r²SCAN + SOC gives conduction electrons in ScAgGe (space group No. 189) (remark: The undoped crystal's own electrons and holes change the coefficient by 10 μV/K or more up to 10²¹ per cm³ at 300 K, up to 10²¹ at 600 K and up to 10²¹ at 900 K, and the second set's often at heavier doping and lower temperature too. Those values, of which some even have their sign reversed, hang on the overlap, and on giving electrons and holes the same relaxation time. r2SCAN can close a real gap. HSE06 gives these bands no gap) a maximum S²σ/τ at room temperature of 1.3 ×10¹⁰ W/(m K² s), a maximum S²σ/τ at 600 K of 2.7 ×10¹⁰ W/(m K² s) and a maximum S²σ/τ at 900 K of 2.6 ×10¹⁰ W/(m K² s).

r²SCAN + SOC gives holes in WO3 (space group Pm-3m) (remark: The undoped crystal's own electrons and holes change the coefficient by 10 μV/K or more up to 10¹⁸ per cm³ at 600 K and up to 10²⁰ at 900 K, and the second set's often at heavier doping and lower temperature too. Those values, of which some even have their sign reversed, hang on the gap, and on giving electrons and holes the same relaxation time. r2SCAN usually makes a gap too narrow. HSE06 gives these bands a gap of 1.51 eV) a maximum S²σ/τ at room temperature of 43 ×10¹⁰ W/(m K² s), a maximum S²σ/τ at 600 K of 77 ×10¹⁰ W/(m K² s) and a maximum S²σ/τ at 900 K of 99 ×10¹⁰ W/(m K² s).

HSE06 + SOC gives p-type carriers in Ba4ZrTi3O12 (space group No. 166) a maximum S²σ/τ at room temperature of 6.1 ×10¹⁰ W/(m K² s), a maximum S²σ/τ at 600 K of 18 ×10¹⁰ W/(m K² s) and a maximum S²σ/τ at 900 K of 25 ×10¹⁰ W/(m K² s).

r²SCAN + SOC predicts that conduction electrons in Zn2Ti3O8 (space group No. 212) has a maximum S²σ/τ at room temperature of 3.6 ×10¹⁰ W/(m K² s) and a maximum S²σ/τ at 600 K of 8.5 ×10¹⁰ W/(m K² s).

r²SCAN + SOC gives electrons in NaYS2 (space group R-3m) a maximum S²σ/τ at room temperature of 13 ×10¹⁰ W/(m K² s), a maximum S²σ/τ at 600 K of 35 ×10¹⁰ W/(m K² s) and a maximum S²σ/τ at 900 K of 63 ×10¹⁰ W/(m K² s).

r²SCAN + SOC predicts that electrons in Rb2SiF6 (space group Fm-3m) has a maximum S²σ/τ at room temperature of 3.1 ×10¹⁰ W/(m K² s), a maximum S²σ/τ at 600 K of 8.6 ×10¹⁰ W/(m K² s) and a maximum S²σ/τ at 900 K of 16 ×10¹⁰ W/(m K² s).

r²SCAN + SOC predicts that electrons in Cu2CdGeTeSe3 (space group Cm) (remark: The undoped crystal's own electrons and holes change the coefficient by 10 μV/K or more up to 10¹⁸ per cm³ at 600 K and up to 10¹⁹ at 900 K, and the second set's often at heavier doping and lower temperature too. Those values hang on the gap, and on giving electrons and holes the same relaxation time. r2SCAN usually makes a gap too narrow. HSE06 gives these bands a gap of 0.72 eV) has a maximum S²σ/τ at room temperature of 2.8 ×10¹⁰ W/(m K² s), a maximum S²σ/τ at 600 K of 9.7 ×10¹⁰ W/(m K² s) and a maximum S²σ/τ at 900 K of 18 ×10¹⁰ W/(m K² s).

HSE06 + SOC gives electrons in h-BN (space group P63/mmc) a maximum S²σ/τ at room temperature of 6.4 ×10¹⁰ W/(m K² s), a maximum S²σ/τ at 600 K of 18 ×10¹⁰ W/(m K² s) and a maximum S²σ/τ at 900 K of 39 ×10¹⁰ W/(m K² s).